Computed values

Calculations on TmRuSi (space group Pnma) with r2SCAN (remark: 4f moments left out) yield a net magnetic moment of 0.00 μB per formula unit. Calculations on KGa3 (space group I-4m2) with r²SCAN+rVV10 yield a M_tot per f.u. of 0.00 Bohr magnetons. With r2SCAN, we obtain for FeN2 (space group No. 58) a M_tot per f.u. of 1.87 Bohr magnetons. Calculations on Ta2S (space group P2/c) with r2SCAN yield a total magnetic moment of 0.00 μB/formula unit. Calculations on Bi2RuFeO6 (space group No. 146) with LDA+U (remark: another spin order may be lower) yield a M_tot per f.u. of 5.15 Bohr magnetons. Calculations on LiBe4In4Al5Si6N20 (space group No. 7) with r2SCAN yield a net moment of 0.00 μB/formula unit. Calculations on SrCo4BiO7 (space group Cmc21) with r2SCAN yield a magnetic moment of 0.16 μB per formula unit. With GAM, we obtain for FeAu (space group P4/mmm) a magnetic moment of 3.14 μB per formula unit.